Calculated properties

1. triclinic La3NTe3 (space group P-1): r²SCAN+rVV10 cell volume (14 atoms) 437.5 Å³
2. orthorhombic Nb2S5 (space group Cmmm): DFT (PBE) cell volume (Z = 2) 347.8 Å³, volume per atom 24.84 Å³
3. zinc-blende ZnSe (space group F-43m): DFT (PBEsol) cell volume (Z = 4) 184.4 Å³
4. orthorhombic V10Ge3Si3 (space group Fmm2): r²SCAN+rVV10 conventional cell volume 842.9 Å³, number of formula units Z 4